1. Pnma BaBr2(100) on Pca21 ZrO2(100): r²SCAN+rVV10 interfacial work of separation 0.633 J m-2, shortest nearest-neighbor distance across the interface 2.73 Å, interface dipole potential 0.410 eV
2. CrB₃ (R3̄m): DFT-r2SCAN energy above the ground-state hull 71 meV atom⁻¹, atomization energy per atom 5.74 eV atom⁻¹, density 4.29 g cm⁻³
3. Nb₈Ni (I4/mmm): DFT-r2SCAN closest Nb–Ni contact distance 2.77 Å, dNN(Nb–Nb) 2.79 Å
4. Ir₂C (Pnnm): DFT-HSE06 mean density of states in a window of roughly ±0.2 eV centred on EF 0.363 states/eV per atom
5. Cr₂SiO₄ (chromium(II) orthosilicate) (Fddd), T = 300 K: r²SCAN+U median speed of heat-carrying phonons along the lowest-κ direction 2.2 km s⁻¹, median relaxation time of heat-carrying phonons along the lowest-κ direction 15 ps
6. KICl (Cm): DFT-r2SCAN (remark: doubtful) harmonic mean of the directional hole effective masses 1.400 m_e
7. CaCu₄Sn (F4̄3m): DFT-r2SCAN density 7.40 g cm⁻³, energy above the lowest-energy combination of other phases 43 meV atom⁻¹, atomization energy per atom 3.69 eV atom⁻¹, electronic density of states at the Fermi level N(EF) 0.03 per eV per atom
8. CaY₅Te₆ (C2/m): r²SCAN+rVV10 Re εr at 633 nm wavelength -0.76, imaginary relative permittivity (2nk) at 633 nm 2.5